DFT results

triclinic Mn3Na4Sb2O10 in P-1 / a learned potential, harmonic, on a structure that the potential relaxed and DFT didn't / ω_upper/ω_lower of the lowest phonon gap (MLIP, 1 if none): 1.02 / zero-point energy from a machine-learned potential: 61.6 meV atom⁻¹ / vibrational entropy at 298 K by a learned potential: 380 J/(mol K)
tetragonal GaFeZr2C in P4/mmm / PBEsol+DMFT (remark: not the ground state) / γ_el: 22.905 mJ/(mol K²)
orthorhombic Bi2Zr3Hf in Cmmm / r2SCAN meta-GGA / energy above hull (E_hull): 84 meV atom⁻¹ / atomisation energy per atom: 4.96 eV/atom / DOS at the Fermi level: 0.70 per eV per atom / band value of the electronic specific heat coefficient: 9.84 mJ/(mol K²) / ρ_calc: 10.4 g/cm^3 / E_form (SOC): -0.260 eV/atom
rhombohedral AuNbTaC in R3m / r2SCAN meta-GGA / energy above hull (E_hull): 44 meV atom⁻¹ / atomisation energy per atom: 6.82 eV/atom / DOS at the Fermi level: 0.65 per eV per atom / band value of the electronic specific heat coefficient: 6.12 mJ/(mol K²) / ρ_calc: 13.51 g/cm^3 / E_form (SOC): -0.475 eV/atom
orthorhombic MoSi3 in Pmma / PET-MAD, harmonic, at constant volume, on a structure that the potential relaxed and DFT didn't / constant-volume heat capacity C_V at 298 K (MLIP, harmonic approximation): 83.6 J/(mol K)
melt-quenched amorphous P5Te49Se46 / r²SCAN+rVV10 (remark: a learned potential made the glass) / phonon entropy at 300 K: 5.70 k_B per atom / zero-point energy (ZPE): 21.3 meV atom⁻¹
PrCo2Ge2 in I4/mmm / r2SCAN meta-GGA / phonon entropy at 50 K: 13.0 J/(mol K) / phonon entropy at 100 K: 50.5 J/(mol K) / phonon entropy at 200 K: 115.5 J/(mol K) / phonon entropy at 298 K: 160.5 J/(mol K) / phonon entropy at 600 K: 245.0 J/(mol K) / phonon entropy at 1000 K: 308.0 J/(mol K)
tetragonal Cu3NiSr2Sb4 in P-4m2 / r2SCAN meta-GGA / energy above hull (E_hull): 67 meV atom⁻¹ / atomisation energy per atom: 3.50 eV/atom / DOS at the Fermi level: 0.42 per eV per atom / band value of the electronic specific heat coefficient: 10.0 mJ/(mol K²) / ρ_calc: 6.88 g/cm^3 / E_form (SOC): -0.490 eV/atom
tetragonal Bi10Ca11 in I4/mmm / r²SCAN+rVV10 / energy above hull (E_hull): 0.0 meV atom⁻¹ / atomisation energy per atom: 3.35 eV/atom / DOS at the Fermi level: 0.26 per eV per atom / band value of the electronic specific heat coefficient: 12.8 mJ/(mol K²) / ρ_calc: 6.37 g/cm^3 / E_form (SOC): -0.963 eV/atom
cubic In12PtY4 in Im-3m / r2SCAN meta-GGA / energy above hull (E_hull): 50 meV atom⁻¹ / atomisation energy per atom: 3.54 eV/atom / DOS at the Fermi level: 0.22 per eV per atom / band value of the electronic specific heat coefficient: 8.8 mJ/(mol K²) / ρ_calc: 7.82 g/cm^3 / E_form (SOC): -0.541 eV/atom
tetragonal Bi2Mn3Ba2O2 in I4/mmm / r2SCAN meta-GGA / energy above hull (E_hull): 34 meV atom⁻¹ / atomisation energy per atom: 4.04 eV/atom / DOS at the Fermi level: 0.09 per eV per atom / band value of the electronic specific heat coefficient: 1.98 mJ/(mol K²) / ρ_calc: 7.19 g/cm^3 / E_form (SOC): -1.352 eV/atom
tetragonal Zn5Zr4Hf in P4/mmm / r2SCAN meta-GGA / energy above hull (E_hull): 6 meV atom⁻¹ / atomisation energy per atom: 3.95 eV/atom / DOS at the Fermi level: 0.17 per eV per atom / band value of the electronic specific heat coefficient: 3.9 mJ/(mol K²) / ρ_calc: 7.94 g/cm^3 / E_form (SOC): -0.306 eV/atom
tetragonal WNb4Si3 in I4/mcm / r2SCAN meta-GGA / energy above hull (E_hull): 0.0 meV atom⁻¹ / atomisation energy per atom: 6.60 eV/atom / DOS at the Fermi level: 0.64 per eV per atom / band value of the electronic specific heat coefficient: 12.00 mJ/(mol K²) / ρ_calc: 8.50 g/cm^3 / E_form (SOC): -0.633 eV/atom
chalcostibite CuSbS2 in Pnma / r²SCAN+rVV10 / phonon entropy at 50 K: 19.6 J/(mol K) / phonon entropy at 100 K: 51.2 J/(mol K) / phonon entropy at 200 K: 102.0 J/(mol K) / phonon entropy at 298 K: 137.6 J/(mol K) / phonon entropy at 600 K: 204.4 J/(mol K) / phonon entropy at 1000 K: 254.8 J/(mol K); vs lab value: standard entropy 148 J/(mol K) (298 K, EMF)
tetragonal GaNi3Pt4 in I4/mmm / PBEsol+DMFT / γ_el: 48.560 mJ/(mol K²)
monoclinic OsLa2NaO6 in P21/c / r2SCAN meta-GGA / C_v(50 K): 39 J/(mol K) / C_v(100 K): 94 J/(mol K) / C_v(200 K): 167 J/(mol K) / C_v(298 K): 202 J/(mol K) / C_v(600 K): 235 J/(mol K) / C_v(1000 K): 244 J/(mol K)
cubic GaIrTiBa in F-43m / PBEsol+DMFT / γ_el: 1.596 mJ/(mol K²)
monoclinic PbAgK2F6 in P21/c / r2SCAN meta-GGA / energy above hull (E_hull): 48 meV atom⁻¹ / atomisation energy per atom: 3.62 eV/atom / DOS at the Fermi level: 0.18 per eV per atom / band value of the electronic specific heat coefficient: 4.3 mJ/(mol K²) / ρ_calc: 4.80 g/cm^3 / E_form (SOC): -2.322 eV/atom
Ca3Pd4Si4 in I-43m / r2SCAN meta-GGA / energy above hull (E_hull): 89 meV atom⁻¹ / atomisation energy per atom: 4.50 eV/atom / DOS at the Fermi level: 0.44 per eV per atom / band value of the electronic specific heat coefficient: 11.3 mJ/(mol K²) / ρ_calc: 5.11 g/cm^3
hexagonal Fe3ScGe2 in P63/mmc / r2SCAN meta-GGA / energy above hull (E_hull): 42 meV atom⁻¹ / atomisation energy per atom: 4.60 eV/atom / DOS at the Fermi level: 0.60 per eV per atom / band value of the electronic specific heat coefficient: 8.40 mJ/(mol K²) / ρ_calc: 6.71 g/cm^3
hexagonal La4NS3Cl3 in P63mc / r2SCAN meta-GGA / C_v(50 K): 87 J/(mol K) / C_v(100 K): 172 J/(mol K) / C_v(200 K): 234 J/(mol K) / C_v(298 K): 254 J/(mol K) / C_v(600 K): 268 J/(mol K) / C_v(1000 K): 273 J/(mol K)
monoclinic In3AsS3 in Cm / r²SCAN+rVV10 / C_v(50 K): 60.2 J/(mol K) / C_v(100 K): 105.0 J/(mol K) / C_v(200 K): 148.4 J/(mol K) / C_v(298 K): 161.7 J/(mol K) / C_v(600 K): 170.8 J/(mol K) / C_v(1000 K): 173.6 J/(mol K)
orthorhombic NpCePO in Cmc21 / r²SCAN+rVV10 / energy above hull (E_hull): 162 meV atom⁻¹ / atomisation energy per atom: 6.06 eV/atom / DOS at the Fermi level: 0.90 per eV per atom / band value of the electronic specific heat coefficient: 8.48 mJ/(mol K²) / ρ_calc: 7.71 g/cm^3 / E_form (SOC): -2.114 eV/atom
trigonal TiZr5N6 in P-3m1 / PBEsol+DMFT / γ_el: 8.30 mJ/(mol K²)